DFT results

Compound & Space group & Functional & Remark & Result & observed \\
\hline
La2SeSF2 & P4mm & HSE06 & - & high-frequency dielectric constant 5.25; refractive index n 2.29; birefringence 0.251; sub-gap reflectivity R 0.154; electronic polarizability α$_{e}$ 16.7 Å³ per formula unit & - \\
HgZnO$_{2}$ & R-3m & HSE06 & - & high-frequency dielectric constant 5.40; refractive index n 2.32; birefringence 0.341; sub-gap reflectivity R 0.159; electronic polarizability α$_{e}$ 7.64 Å³ per formula unit & - \\
KSrPO$_{4}$ & Pnma & HSE06 & - & high-frequency dielectric constant 2.63; refractive index n 1.62; birefringence 0.002; sub-gap reflectivity R 0.056; electronic polarizability α$_{e}$ 8.25 Å³ per formula unit & - \\
pyrite FeS$_{2}$ & - & HSE06 & - & high-frequency dielectric constant 9.97; refractive index n 3.16; birefringence 0.000; sub-gap reflectivity R 0.269; electronic polarizability α$_{e}$ 7.05 Å³ per formula unit & electronic permittivity 19.8 (298 K), refractive index 3.07 \\
CsBeAsO$_{4}$ & Pna2$_{1}$ & r2SCAN & - & high-frequency dielectric constant 2.76; vibrational part of the static dielectric constant 3.97; refractive index n 1.66; birefringence 0.008; sub-gap reflectivity R 0.062; electronic polarizability α$_{e}$ 9.50 Å³ per formula unit & - \\
Zn$_{2}$SeS & R3m & r2SCAN & - & high-frequency dielectric constant 5.91; vibrational part of the static dielectric constant 3.16; refractive index n 2.43; birefringence 0.005; sub-gap reflectivity R 0.174; electronic polarizability α$_{e}$ 12.5 Å³ per formula unit & - \\
Mg3MoN4 & C2/m & r2SCAN & - & high-frequency dielectric constant 5.29; vibrational part of the static dielectric constant 6.86; refractive index n 2.30; birefringence 0.094; sub-gap reflectivity R 0.155; electronic polarizability α$_{e}$ 13.7 Å³ per formula unit & - \\
Li$_{7}$I$_{8}$ & C2/m & r2SCAN & - & high-frequency dielectric constant 4.00 & - \\
Mn$_{2}$Ti$_{3}$O$_{8}$ & C2/m & HSE06 & - & high-frequency dielectric constant 4.71; refractive index n 2.17; birefringence 0.230; sub-gap reflectivity R 0.136; electronic polarizability α$_{e}$ 19.5 Å³ per formula unit & - \\
ZrGeO$_{4}$ & I4$_{1}$/amd & HSE06 & - & high-frequency dielectric constant 3.91; refractive index n 1.98; birefringence 0.090; sub-gap reflectivity R 0.108; electronic polarizability α$_{e}$ 8.31 Å³ per formula unit & - \\
Ba$_{3}$V$_{4}$O$_{13}$ & C2/c & HSE06 & - & high-frequency dielectric constant 3.18; refractive index n 1.78; birefringence 0.047; sub-gap reflectivity R 0.079; electronic polarizability α$_{e}$ 33.9 Å³ per formula unit & - \\
Bi$_{2}$Ge$_{3}$S$_{6}$ & C2/m & r2SCAN & has imaginary modes & high-frequency dielectric constant 13.5; refractive index n 3.68; birefringence 0.307; sub-gap reflectivity R 0.328; electronic polarizability α$_{e}$ 51.3 Å³ per formula unit; highest infrared-active longitudinal optical mode frequency 298 cm⁻¹ & - \\
MnSnGeO$_{6}$ & P4$_{2}$nm & HSE06 & - & high-frequency dielectric constant 5.26; refractive index n 2.29; birefringence 0.159; sub-gap reflectivity R 0.154; electronic polarizability α$_{e}$ 12.9 Å³ per formula unit & - \\
spinel Y$_{2}$CdSe$_{4}$ & Fd-3m & r²SCAN and r²SCAN+rVV10 & - & high-frequency dielectric constant 6.39; vibrational part of the static dielectric constant 7.07; refractive index n 2.53; birefringence 0.000; sub-gap reflectivity R 0.188; electronic polarizability α$_{e}$ 30.5 Å³ per formula unit & - \\
(H3O)CdCl3 & Pnma & r²SCAN and r²SCAN+rVV10 & - & high-frequency dielectric constant 2.92; vibrational part of the static dielectric constant 4.42; refractive index n 1.71; birefringence 0.081; sub-gap reflectivity R 0.069; electronic polarizability α$_{e}$ 12.3 Å³ per formula unit & - \\
CaP$_{6}$N$_{12}$H$_{4}$ & Cmce & HSE06 & - & high-frequency dielectric constant 3.59; refractive index n 1.89; birefringence 0.069; sub-gap reflectivity R 0.095; electronic polarizability α$_{e}$ 26.1 Å³ per formula unit & - \\
Ag$_{2}$WSe$_{4}$ & I-42m & HSE06 & - & high-frequency dielectric constant 6.42; refractive index n 2.53; birefringence 0.139; sub-gap reflectivity R 0.188; electronic polarizability α$_{e}$ 28.6 Å³ per formula unit & - \\
Ca3Ge(SO4)2(OH)6·3H2O & P63/mmc & HSE06 & - & high-frequency dielectric constant 2.47; refractive index n 1.57; birefringence 0.020; sub-gap reflectivity R 0.049; electronic polarizability α$_{e}$ 26.5 Å³ per formula unit & Ca3Ge(SO4)2(OH)6(H2O)3 (schaurteite): refractive index 1.569 (at 589 nm) \\
SrGa$_{12}$O$_{19}$ & P6$_{3}$/mmc & HSE06 & - & high-frequency dielectric constant 3.71; refractive index n 1.93; birefringence 0.022; sub-gap reflectivity R 0.100; electronic polarizability α$_{e}$ 37.6 Å³ per formula unit & - \\
SrCa$_{2}$Se$_{3}$ & P-3m1 & r²SCAN and r²SCAN+rVV10 & - & high-frequency dielectric constant 4.99; vibrational part of the static dielectric constant 5.61; refractive index n 2.23; birefringence 0.002; sub-gap reflectivity R 0.145; electronic polarizability α$_{e}$ 22.3 Å³ per formula unit & - \\
Gd$_{5}$Mo$_{2}$O$_{12}$ & P1 & r²SCAN+U and HSE06 & - & high-frequency dielectric constant 4.60; vibrational part of the static dielectric constant 12.1; refractive index n 2.14; birefringence 0.320; sub-gap reflectivity R 0.133; electronic polarizability α$_{e}$ 34.1 Å³ per formula unit & - \\
delafossite SmCuO$_{2}$ & - & r2SCAN & - & high-frequency dielectric constant 4.66; vibrational part of the static dielectric constant 6.62; refractive index n 2.16; birefringence 0.151; sub-gap reflectivity R 0.135; electronic polarizability α$_{e}$ 8.65 Å³ per formula unit & - \\
NH$_{4}$NaPO$_{3}$F·H$_{2}$O & Pc & r²SCAN and r²SCAN+rVV10 & - & high-frequency dielectric constant 2.19; vibrational part of the static dielectric constant 3.00; refractive index n 1.48; birefringence 0.028; sub-gap reflectivity R 0.037; electronic polarizability α$_{e}$ 8.74 Å³ per formula unit & - \\
Y2MoSiO8 & I-4 & HSE06 & - & high-frequency dielectric constant 4.04; refractive index n 2.01; birefringence 0.076; sub-gap reflectivity R 0.113; electronic polarizability α$_{e}$ 16.7 Å³ per formula unit & - \\
CsVHP3O10 & C2/c & r²SCAN+U and HSE06 & has imaginary modes & high-frequency dielectric constant 2.57; refractive index n 1.60; birefringence 0.051; sub-gap reflectivity R 0.054; electronic polarizability α$_{e}$ 18.5 Å³ per formula unit; highest infrared-active longitudinal optical mode frequency 1422 cm⁻¹ & - \\
GaSiO$_{3}$ & I4$_{1}$/a & r²SCAN0 & - & high-frequency dielectric constant 2.60; lowest Γ-point optical vibrational wavenumber 12 cm⁻¹; ω$_{max}$(Γ) with LO–TO splitting 1212 cm⁻¹ & - \\
CaInVF$_{6}$ & P312 & r²SCAN+U and HSE06 & - & high-frequency dielectric constant 2.41; vibrational part of the static dielectric constant 9.79; refractive index n 1.55; birefringence 0.015; sub-gap reflectivity R 0.047; electronic polarizability α$_{e}$ 12.2 Å³ per formula unit & - \\
elpasolite BiCs$_2$F$_6$Na & - & r2SCAN & - & high-frequency dielectric constant 2.40; vibrational part of the static dielectric constant 6.28; refractive index n 1.55; birefringence 0.000; sub-gap reflectivity R 0.047; electronic polarizability α$_{e}$ 14.6 Å³ per formula unit & - \\
GaOF & P41212 & HSE06 & - & high-frequency dielectric constant 2.80; refractive index n 1.67; birefringence 0.066; sub-gap reflectivity R 0.063; electronic polarizability α$_{e}$ 2.99 Å³ per formula unit & - \\
Mg2In2SeS4 & P-3m1 & r²SCAN and r²SCAN+rVV10 & - & high-frequency dielectric constant 5.53; vibrational part of the static dielectric constant 5.35; refractive index n 2.35; birefringence 0.052; sub-gap reflectivity R 0.163; electronic polarizability α$_{e}$ 29.6 Å³ per formula unit & - \\
chalcopyrite CuGaS$_{2}$ & I-42d & PBE & - & high-frequency dielectric constant 8.89 & electronic permittivity 6.15 (chalcopyrite) \\
InTa(PO$_{4}$)$_{2}$ & C2/m & r2SCAN & has imaginary modes & high-frequency dielectric constant 3.29; refractive index n 1.81; birefringence 0.018; sub-gap reflectivity R 0.084; electronic polarizability α$_{e}$ 19.6 Å³ per formula unit; highest infrared-active longitudinal optical mode frequency 1275 cm⁻¹ & - \\